Calculated properties

- Cu₂GeS₃ (space group Imm2, #44), Ge vacancy, at the allowed chemical potentials that minimize its formation energy: r2SCAN with HSE06 band edges (remark: further charges may be stable) formation energy E_f of the defect with charge 0 for a Fermi level at the top of the valence band 2.86 eV, formation energy E_f of the defect with charge -1 for a Fermi level at the top of the valence band 3.05 eV, formation energy E_f of the defect with charge -2 for a Fermi level at the top of the valence band 3.40 eV, formation energy E_f of the defect with charge -3 for a Fermi level at the top of the valence band 4.88 eV
- pyrite PtP₂, Ge dopant on a P site, at the allowed chemical potentials that minimize its formation energy: r2SCAN with HSE06 band edges formation energy E_f of the defect with charge 0 for a Fermi level at the top of the valence band 0.97 eV, formation energy E_f of the defect with charge -1 for a Fermi level at the top of the valence band 0.98 eV